Simulation summary

We ran DFT-PBEsol on V_Mg (q = 0) in Ag₂MgCa₃ (space group P4/mmm) (24-atom simulation cell, with respect to the elemental phases) and found that its defect formation energy is 0.73 eV.

We ran r2SCAN+rVV10 on CeBaNa₂Br₈ (space group P2/m) and found that its Ba 5p electron count per atom (filled states) is 6.0, its centroid of the occupied Ba 5p PDOS (E_VBM = 0) is -11.70 eV, its Ce 5d electron count per atom (filled states) is 2.0, its Ce 4f electron count per atom (filled states) is 1.0, its centroid of the occupied Ce 4f PDOS (E_VBM = 0) is -1.71 eV and its Br 4p electron count per atom (filled states) is 5.5.

When TcK₂CsO₄ (space group I4̄2m) is calculated with DFT-r2SCAN, the Pugh's ratio B/G is 4.85, the vl is 3.37 km/s, the shear-wave speed cs is 1.35 km/s, the mean sound velocity vm is 1.53 km/s, the Debye temperature TD is 165 K and the glass limit of κ_lat is 0.44 W m⁻¹ K⁻¹.

When Al2TiO5 (space group Pnnm) is calculated with DFT-PBEsol (remark: doubtful), the hole effective mass (harmonic mean over directions) is 3.898 mₑ.

We ran r2SCAN+rVV10 on Bi₂Sn₂Sr₅ (space group Cmce) and found that its electric field gradient Vzz at Sn is 3.97 ×10²¹ V/m², its tin electric field gradient (EFG) asymmetry parameter is 0.40, its electric field gradient Vzz at Bi is -8.70 ×10²¹ V/m², its bismuth electric field gradient (EFG) asymmetry parameter is 0.52, its magnitude of the Bi quadrupole coupling constant is 88.7 MHz and its frequency of the uppermost Bi NQR line is 14.5 MHz.

We ran r2SCAN and r2SCAN+rVV10 on ZnSr₂AsP (space group Cmc2₁) (remark: signs depend on the cell's orientation) and found that its ionic contribution to the Pockels coefficient r42 is -0.37 pm/V, its ionic contribution to the Pockels coefficient r13 is 0.41 pm/V, its ionic contribution to the Pockels coefficient r23 is 0.85 pm/V, its ionic contribution to the Pockels coefficient r51 is 0.02 pm/V and its ionic contribution to the Pockels coefficient r33 is -1.35 pm/V.

When the (100) surface plane of ZnBaAsF (space group P4/nmm) (terminated by ZnBaAsF over ZnBaAsF, from the bulk band edges) is calculated with DFT-r2SCAN, the CBM depth below vacuum is 2.91 eV.

We ran vdW-DF3-opt1 on TiPdSi (space group P-6m2) and found that its formation enthalpy is -0.75 eV per atom.

When HgLiCsF₄ (space group P2₁/m) is calculated with DFT-r2SCAN, the formation enthalpy is -2.42 eV per atom.

We ran r2SCAN shifted to the HSE06 gap on MgCs₂HF₃ (space group Immm) and found that its refractive index na at 589 nm is 1.61, its real part of the refractive index for E ∥ b at 589 nm is 1.60 and its refractive index nc at 589 nm is 1.61.

When Pt₄Mg₃Si₂ (space group C2/m) is calculated with DFT-r2SCAN, the color coordinate L* is 84, the redness (a*) is 0.00, the CIELAB b* (+ yellow, − blue) is 6 and the chroma (C*ab) is 6.

When IrAlInO₆ (space group P3̄1c) is calculated with DFT-r2SCAN, the conduction-band density-of-states effective mass is 5.5 mₑ, the 300 K effective density of conduction-band states NC is 3.2e+20 per cm³, the energy separation to the next conduction band of the same spin is 0.00 eV, the mh* is 3.5 mₑ, the effective hole mass for density of states calculations is 4.9 mₑ and the effective density of states at the valence band edge at 300 K is 2.7e+20 per cm³.

When Li3VS4 (space group P-43m) is calculated with r2SCAN+rVV10 shifted to the HSE06 gap, the direct absorption edge (α = 10 μm⁻¹) is 3.50 eV, the direct absorption coefficient at 589 nm is 0.00 per μm and the limiting efficiency of a 0.5-micrometre-thick solar cell based on the direct absorption spectrum is 1.3 %.

Experiment gives Sn2ZnNa2S6 (Fdd2) a band gap of 2.71 eV (orthorhombic). When Sn₂ZnNa₂S₆ (space group Fdd2) (r2SCAN+rVV10 optimized structure) is calculated with HSE06 with spin-orbit coupling, the theoretical VBM–CBM gap is 2.82 eV.

When CuGdCaSe₂S (space group Cmcm) is calculated with DFT-r2SCAN, the E_above_hull is 8 meV/atom, the atomisation energy per atom is 4.77 eV per atom and the crystal density is 5.57 g/cc.

When Mn₂CaAs₂ (space group P3̄m1) (biaxially strained by +3% in the (0001) plane) is calculated with MS2 (remark: not the ground state; doubtful: the run may have ended in a false, metastable or unconverged electronic or spin state), the net magnetization is 0.84 μB per atom.